FrSr2Nb3O10 (P4/mmm); r2SCAN meta-GGA; E_hull 0.0 meV/atom; volumetric mass density 5.74 g/cm³; formation energy with SOC -3.057 eV per atom
Zn6InSn (P-6m2); GGA-PBEsol (remark: without LO-TO splitting); ω_max(Γ) 175 cm-1
CrIrPt2 (P4/mmm), Ga substituting for Pt, 1 in 16; PBEsol+DMFT; maximum long-time d-shell magnetic moment in the paramagnetic phase 2.895 μ_B; max. d-shell μ_inst 3.321 μ_B
Rb9BaCu2Sb4 (Cm), close pair; GGA-PBEsol (remark: doubtful: the moment doesn't fit the electron count, so bands are partly filled on this k-mesh); total spin moment per cell 1.028 μ_B; maximum atom-resolved spin moment 0.138 μ_B
Sr2PtAs2 (C2/m); r2SCAN+rVV10; Im ε_inter at ħω = 0.5 eV 9.5; Im ε_inter at ħω = 0.75 eV 12; Im ε_inter at ħω = 1 eV 8.6; Im ε_inter at ħω = 1.25 eV 8.4; Im ε_inter at ħω = 1.5 eV 14; Im ε_inter at ħω = 2 eV 11
Tl2B2Se7 (C2/c); r2SCAN+rVV10 shifted to the HSE06 gap; long-wavelength limit of the optical refractive index n∞ 2.70; optical permittivity ε_opt 7.29; real refractive index (589 nm) 3.06; static electronic birefringence 0.354; Δn at 589 nm 0.481; E_onset (direct absorption, α = 1/μm) 2.20 eV
Gd2SiI2 (P-3m1); r2SCAN+rVV10; mean net atomic charge of Gd from Bader analysis 1.65 e; mean net atomic charge of Si from Bader analysis -1.95 e; mean net atomic charge of I from Bader analysis -0.68 e
GdCu2O4 (C2/c); r2SCAN meta-GGA; Gd 5d electron count per atom (filled states) 1.2; DOS-weighted average of E − E_VBM over occupied Gd 5d states -3.81 eV; Gd 4f electron count per atom (filled states) 7.1; DOS-weighted average of E − E_VBM over occupied Gd 4f states -3.17 eV; Cu 3d electron count per atom (filled states) 9.1; DOS-weighted average of E − E_VBM over occupied Cu 3d states -3.15 eV
C18H8B2N4O4 (P-1); r2SCAN+rVV10; elastic stiffness constant C24 -6.4 GPa; elastic stiffness constant C25 -1.1 GPa; elastic stiffness constant C26 2.1 GPa; elastic stiffness constant C34 -4.0 GPa; elastic stiffness constant C35 0.4 GPa; elastic stiffness constant C36 -3.9 GPa
BaPt4Sn12 (Im-3); r2SCAN meta-GGA; average Bader volume of Ba 27.0 Å^3; average Bader volume of Pt 25.5 Å^3; average Bader volume of Sn 25.1 Å^3
LiAgNpCl6 (P-31c); r2SCAN+rVV10; magnitude of ms(Np) with SOC 2.72 μ_B
RbIF (I4/mmm), on the lattice of CsIF; GGA-PBEsol; lowest zone-centre optic mode frequency (negative when imaginary) 23.07 cm-1
K2IrH7 (C2/c); r2SCAN meta-GGA; E_hull 40 meV/atom; cohesive energy 2.88 eV per atom; volumetric mass density 3.38 g/cm³; formation energy with SOC -0.366 eV per atom
Ag2MgO4 (I41/amd); r2SCAN+U; cell volume per atom 13.4 Å³/atom
Y2IrPtGa4 (Amm2); r2SCAN meta-GGA; elastic stiffness constant C11 140 GPa; elastic stiffness constant C12 120 GPa; elastic stiffness constant C13 56.8 GPa; elastic stiffness constant C22 209 GPa; elastic stiffness constant C23 90.6 GPa; elastic stiffness constant C33 177 GPa
trigonal BaSb2O6 (10-12)/rock-salt KF (100) interface; r2SCAN+rVV10; work per unit area to separate the interface into two free surfaces 0.509 J/m^2; shortest distance across the interface 2.17 Å; dipole potential step across the interface 2.50 eV